Computed values

| formula | space group | theory | ε′(633 nm) | ε_2 at 633 nm |
|---|---|---|---|---|
| cubic La₇Zn | No. 225 | r²SCAN | -21 | 22 |
| orthorhombic Na₃Sr₂YbBiAs₂ | No. 38 | r²SCAN+rVV10 | 12 | 2.4 |
| TiPdPt4 | Cmmm | r²SCAN | 0.91 | 42 |
| Ba2YZn6 | P6/mmm | r²SCAN | -11 | 10 |
| orthorhombic MgPtZn | No. 63 | r²SCAN | -14 | 11 |
| Mn3Ni | P63/mmc | r²SCAN | 3.6 | 26 |
| tetragonal Mn₂CoAu | No. 123 | r²SCAN | 2.4 | 17 |
| tetragonal Y₄TiIr₅ | No. 123 | r²SCAN | -4.3 | 15 |
| HfPd4Pt4 | I4/mmm | r²SCAN | -6.0 | 23 |
| orthorhombic Hf₃IrC | No. 63 | r²SCAN | -0.26 | 20 |
| Sc4PdGe3 | Pmm2 | r²SCAN | 0.86 | 16 |
| monoclinic Pt₈Cu₂Al | No. 12 | r²SCAN | -15 | 30 |
| LaPt2Al5 | Immm | r²SCAN | 2.5 | 23 |
| trigonal Sc₂Ag₄In₃ | No. 164 | r²SCAN | -2.2 | 20 |
| PtTi2Se6 | C2/m | r²SCAN+rVV10 | 7.4 | 9.9 |
| tetragonal BaAlGeF | No. 129 | r²SCAN | 12 | 1.9 |